Compound & Symmetry & Method & Main Raman peak position [cm-1] & Percentage of the total Raman spectral area in the strongest line & Differential Raman cross section per unit volume of the strongest line [×10⁻⁹ per cm per sr] & Combined scattering efficiency of all Raman-active modes [×10⁻⁹ per cm per sr] & Isotropic average of the electronic dielectric tensor \\
\hline
BiCuO$_3$ & Pnma, orthorhombic & r2SCAN & 614 & 35 & 20000 & 58000 & 8.49 \\
ordered Mg$_{0.25}$Hg$_{0.25}$Cd$_{0.5}$S & I$\bar{4}$2m, tetragonal & r²SCAN+rVV10 and r²SCAN & 53 & 44 & 490 & 1100 & 5.49 \\